DFT results

Within DFT (PBE), tetragonal Ra₃Rh₄Pb₄ (space group I4/mmm, No. 139) is found to have a unit cell volume of 667.5 Å³ and a number of formula units Z of 2.

tetragonal HfTi₅Ru₄ (space group P4/mmm, No. 123) was studied in r2SCAN meta-GGA, where its unit cell volume equals 153.8 Å³ and its number of formula units Z equals 1.